Calculated properties

We ran PBE+U on orthorhombic Gd5Sn2Ge2 [Cmce, orthorhombic] and found that its unit cell volume (36 atoms) is 990.0 Å³ and its volume per atom is 27.50 Å³. When Sb2O5 [C2/c] is calculated with r2SCAN, the unit cell volume (Z = 4) is 322.5 Å³. When K3LiNb4O12 [R3m] is calculated with MACE-MPA-0 (machine-learned potential), the unit cell volume (hexagonal axes) is 812.9 Å³ and the number of formula units Z is 3. When rhombohedral Ba2NI [R-3m, rhombohedral] is calculated with LAK, the unit cell volume (hexagonal axes) is 402.5 Å³, the number of formula units Z is 3 and the volume per atom is 33.54 Å³. We ran MACE-MPA-0+D3(BJ) (machine-learned potential) on AgBO2 [C2/c] and found that its unit cell volume (16 atoms) is 199.0 Å³. When rhombohedral TiTa [R-3m, rhombohedral] is calculated with rev-vdW-DF2, the unit cell volume (hexagonal axes, Z = 3) is 106.8 Å³. When ScIn3GaN5 [R3m] is calculated with r²SCAN+rVV10, the unit cell volume (hexagonal axes) is 432.0 Å³ and the number of formula units Z is 3. We ran r2SCAN on trigonal La3GeS2 [P-3m1, trigonal] and found that its unit cell volume (Z = 1) is 165.7 Å³. When trigonal ThAu2P2 [P-3m1, trigonal] is calculated with r2SCAN, the unit cell volume (5 atoms) is 104.2 Å³. When AlN [Fm-3m] is calculated with PBEsol, the unit cell volume is 66.17 Å³ and the number of formula units Z is 4. When YO [Fm-3m] is calculated with r²SCAN+rVV10, the unit cell volume (8 atoms) is 109.4 Å³ and the volume per atom is 13.67 Å³. We ran PBEsol on Cu4ScInAl2Se8 [Amm2] and found that its unit cell volume (32 atoms) is 721.4 Å³. When rock-salt ZnTe [Fm-3m, cubic] is calculated with PBEsol, the unit cell volume (8 atoms) is 181.1 Å³. We ran r2SCAN on tetragonal MgLaSn2 [P4/mmm, tetragonal] and found that its unit cell volume (Z = 1) is 108.1 Å³. When trigonal BaBiPuO6 [P-31c, trigonal] is calculated with r²SCAN+U, the unit cell volume is 326.9 Å³ and the number of atoms in the cell is 18. We ran r²SCAN0 on monoclinic MnB4 [P21/c, monoclinic] and found that its unit cell volume (20 atoms) is 141.6 Å³.